Calculated properties

TaGaSeCl4 (space group C2) was studied in SevenNet-l3i5 (machine-learned potential) (remark: doubtful: it relaxed to a cell whose proportions differ from the given one's by over 8%), where its unit cell volume (14 atoms) equals 483.2 Å³ and its volume per atom equals 34.51 Å³.
HfTiNi6 (space group Cmmm) was studied in SOGGA, where its unit cell volume (16 atoms) equals 189.2 Å³ and its volume per atom equals 11.82 Å³.
Within LAK, MgScGaSe4 (space group P222) is found to have a volume of the conventional unit cell of 197.6 Å³ and a number of formula units Z of 1.
CaLa3Au2Si2 (space group P1) was studied in r²SCAN, where its volume of the unit cell (Z = 2) equals 430.2 Å³.
Ca2PdAl3 (space group P63/mmc) was studied in PET-OMAD-S (machine-learned potential), where its conventional cell volume equals 236.0 Å³ and its number of formula units Z equals 2.
Within r²SCAN, ReZn (space group Pm-3m) is found to have a unit cell volume (2 atoms) of 27.51 Å³.
Within HSE06, Hf4AuC2As (space group P-6m2) is found to have a volume of the conventional unit cell of 129.1 Å³, a number of formula units Z of 1 and a volume per atom of 16.14 Å³.
Within r²SCAN+rVV10, Os2PoTe3 (space group R-3) is found to have a cell volume (hexagonal axes) of 816.8 Å³, a number of atoms in the cell of 36 and a volume per atom of 22.69 Å³.
Bi2SbSe3 (space group P-3m1) was studied in PET-OMat-S (machine-learned potential), where its conventional cell volume (6 atoms) equals 165.4 Å³.
Ba2LuGaSnO3 (space group P4/nmm) was studied in r²SCAN, where its volume of the unit cell (Z = 2) equals 332.8 Å³.
Sr3Fe2O5Cl2 (space group I4/mmm) was studied in r²SCAN+U, where its unit-cell volume equals 373.7 Å³ and its number of atoms in the cell equals 24.
Ta2W2Ge3Si5 (space group Pm) was studied in PET-OMAD-S (machine-learned potential), where its cell volume V equals 173.2 Å³ and its number of formula units Z equals 1.
Cu2InBS4 (space group I-4) was studied in r²SCAN-L, where its cell volume V (16 atoms) equals 281.0 Å³ and its volume per atom equals 17.57 Å³.
Na3NiP2O8 (space group C2/c) was studied in PBE+U, where its volume of the conventional unit cell equals 664.7 Å³, its number of formula units Z equals 4 and its volume per atom equals 11.87 Å³.
Within PBEsol, TaNbC2 (space group P-6m2) is found to have a volume of the conventional unit cell of 45.37 Å³ and a number of atoms in the cell of 4.
Within revPBE, SbGaN2 (space group P3m1) (remark: doubtful: it relaxed to a cell whose proportions differ from the given one's by over 8%) is found to have a cell volume (Z = 1) of 77.41 Å³.